Calculated properties

InTiSe2 (space group P-6m2) by DFT-r2SCAN → ρλ product along the least favorable axis 48.8 ×10⁻¹⁶ Ω m², transport spin polarization -24 %
Hf₄AuC₂N (space group No. 166) by DFT-r2SCAN → crystal density 13.87 g/cm3, E_hull (compound itself excluded from the hull) 37 meV/atom, cohesive energy Ec 7.29 eV atom⁻¹, D(EF) 0.38 per eV per atom
LuInP₂O₈ (space group No. 119) by LAK → atomic volume 11.4 Å³ per atom
BaCu₂Te₂ (space group No. 62) by r2SCAN+rVV10 shifted to the HSE06 gap → index of refraction for a-polarized light (589 nm) 3.62, nb(589 nm) 3.44, index of refraction for c-polarized light (589 nm) 3.91
LiIr2O6 (space group P321) by DFT-r2SCAN (remark: the magnetic order is undecided) → total magnetic moment per atom 0.00 μ_B/atom
antiperovskite Ti₃InN by DFT-PBEsol → atomic volume 14.3 Å³ per atom
a-Si₀.₈₉Sc₀.₁₁OxNy (N/(N+O) = 0.22) by a learned potential → density (d) 2.559 g/cm3, atomic number density ρ0 74.148 atoms/nm³, average cation coordination 4.127
wurtzite AlAs (space group P63mc), Si on Al's site by r2SCAN with HSE06 band edges → no-phonon line energy for hole trapping by the defect in charge state 0 2.04 eV, dFC (hole capture, initial charge state 0) 0.15 eV, average phonon energy ⟨ħω⟩ for hole trapping at a defect of charge 0 33 meV, lower limit of the Huang-Rhys parameter for hole capture at q = 0 4.6, classical NMP hole-capture barrier (initial charge state 0) 5.83 eV, emission maximum assuming radiative hole capture by a center of charge 0 1.89 eV